At the GGA-PBEsol level, GaInS3 (R3c, rhombohedral) shows a unit cell volume (hexagonal axes, 30 atoms) of 595.6 Å³.

According to GGA-PBEsol, GaIrGe (R-3m, rhombohedral) has a volume of the conventional unit cell (hexagonal axes, 18 atoms) of 306.4 Å³ and a volume per atom of 17.02 Å³.

According to r2SCAN+rVV10, ThLi2P2 (P-3m1, trigonal) has a volume of the unit cell (5 atoms) of 102.9 Å³ and a volume per atom of 20.58 Å³.

According to r²SCAN, Ru4Co3 (I4/mmm) has a unit cell volume of 176.2 Å³ and a number of formula units Z of 2.

At the r2SCAN-L level, W2ScB6 (P6/mmm, hexagonal) shows a cell volume (9 atoms) of 80.89 Å³.

According to r²SCAN, CrNaK2As2 (C2/m, monoclinic) has a unit cell volume of 704.4 Å³ and a number of formula units Z of 4.

According to PET-OMAD-S (machine-learned potential), CdSiPAs (I2_12_12_1, orthorhombic) has a unit cell volume of 355.9 Å³ and a number of formula units Z of 4.

According to r²SCAN, Ni9SiSb2 (R-3m) has a cell volume V (hexagonal axes, Z = 3) of 427.7 Å³.

At the DFT-LDA level, iridium monosilicide (IrSi) (Pm-3m, cubic) shows a unit cell volume of 26.25 Å³ and a number of formula units Z of 1.

According to r2SCAN+rVV10, vacancy-ordered double perovskite cesium platinum iodide has a unit cell volume (36 atoms) of 1454 Å³.

At the SevenNet-0 (machine-learned potential) level, NiIrSr (Imma, orthorhombic) shows a conventional cell volume (12 atoms) of 219.7 Å³ and a volume per atom of 18.31 Å³.

According to r²SCAN, La3Te (Pnma, orthorhombic) has a cell volume V (16 atoms) of 548.8 Å³.